Computed values

r2SCAN run on beta-O₇Si₂Tm₂, T/K = 300 finished: median mean free path of heat-carrying phonons = 63 nm, median vg (heat carriers) = 3.1 km/s, thermal-conductivity-weighted median phonon lifetime = 16 ps
r2SCAN run on MoN (space group P63/mmc), at 300 K finished: median mean free path of heat-carrying phonons = 31 nm, median vg (heat carriers) = 3.5 km/s, thermal-conductivity-weighted median phonon lifetime = 8.9 ps
r2SCAN run on Ba7Sn(BO3)6 (space group R-3), at 300 K finished: median mean free path of heat-carrying phonons = 21 nm, median vg (heat carriers) = 2.1 km/s, thermal-conductivity-weighted median phonon lifetime = 7.7 ps
r2SCAN run on FSTb (space group P4/nmm), T/K = 600 finished: median mean free path of heat-carrying phonons = 10 nm, median vg (heat carriers) = 2.7 km/s, thermal-conductivity-weighted median phonon lifetime = 3.4 ps